First-principles data

trigonal GaPSiS (space group P3m1); r2SCAN+rVV10; conventional cell volume (Z = 1): 84.86 Å³
monoclinic NH$_{4}$NaPO$_{3}$F·H$_{2}$O (space group Pc); r2SCAN+rVV10; volume of the conventional unit cell: 258.2 Å³; number of formula units Z: 2
TiVO4 (space group Imm2); CHGNet 0.3.0 (machine-learned potential); conventional cell volume: 139.9 Å³; number of formula units Z: 2
zinc-blende mercury(II) selenide; PBEsol+D3(BJ); unit-cell volume (Z = 4): 225.3 Å³; volume per atom: 28.16 Å³
stannite CZGeS (space group I-42m); PET-MAD-S 1.6 (machine-learned potential); cell volume V: 296.9 Å³; number of formula units Z: 2
monoclinic Nb$_{2}$ScLaO$_{8}$ (space group C2); SevenNet-l3i5 (machine-learned potential); volume of the conventional unit cell (Z = 2): 308.2 Å³; volume per atom: 12.84 Å³
Al5GaPAs2Sb3 (space group Pm); PBE; volume of the unit cell (Z = 1): 314.8 Å³
wurtzite gallium monophosphide; HSE06; unit cell volume (4 atoms): 81.31 Å³
tetragonal CaBGeN (space group P4/nmm); MACE-MPA-0 (machine-learned potential); cell volume: 110.4 Å³; number of formula units Z: 2
tetragonal YBaNO (space group P4/mmm); BLYP; conventional cell volume (4 atoms): 76.89 Å³
Ti4In2BC (space group P-3m1); r2SCAN; volume of the unit cell (Z = 1): 124.6 Å³
hexagonal IrRhCo$_{6}$ (space group P-6m2); r2SCAN; conventional cell volume: 93.68 Å³; number of atoms in the cell: 8
Na3AlP2 (space group Ibam); PBEsol; conventional cell volume: 532.9 Å³; number of atoms in the cell: 24
rhombohedral CrTlF$_{6}$ (space group R-3); HSE06; unit-cell volume (hexagonal axes): 345.3 Å³; number of formula units Z: 3
monoclinic SrAl$_{4}$O$_{7}$ (strontium dialuminate) (space group C2/c); rigid-ion Morse (force field); unit-cell volume: 601.3 Å³; number of formula units Z: 4
monoclinic Hf$_{2}$ON$_{2}$ (space group C2/c); HSE06; volume of the unit cell: 249.8 Å³; number of formula units Z: 4; volume per atom: 12.49 Å³